Calculated properties

tetragonal Mo$_{3}$TiNb$_{4}$ (space group P4/mmm, #123)
functional: N12
unit cell volume: 132.7 Å³
number of formula units Z: 1

tetragonal NbTi$_{2}$ZrGe$_{2}$ (space group P4mm, #99)
functional: PET-OMat-S (machine-learned potential)
unit cell volume (Z = 1): 104.2 Å³
volume per atom: 17.37 Å³

hexagonal AlPt$_{2}$Sc (space group P6$_{3}$/mmc, #194)
functional: TM
unit cell volume (8 atoms): 134.3 Å³

orthorhombic Rh$_{2}$Co$_{3}$Ta$_{3}$ (space group Amm2, #38)
functional: DFT (r2SCAN)
unit cell volume (Z = 2): 221.6 Å³
volume per atom: 13.85 Å³

triclinic HfNiSe$_{4}$ (space group P$\bar{1}$, #2)
functional: r2SCAN+rVV10
unit cell volume: 648.6 Å³
number of atoms in the cell: 30

hexagonal GaAuO$_{2}$ (space group P6$_{3}$/mmc, #194)
functional: r2SCAN+rVV10
unit cell volume: 95.12 Å³
number of atoms in the cell: 8

tetragonal SnAuRuTi (space group I$\bar{4}$m2, #119)
functional: DFT (LDA)
unit cell volume: 127.0 Å³
number of atoms in the cell: 8
volume per atom: 15.88 Å³

tetragonal La$_{5}$CSe$_{4}$ (space group I4, #79)
functional: mBEEF
unit cell volume: 541.3 Å³
number of atoms in the cell: 20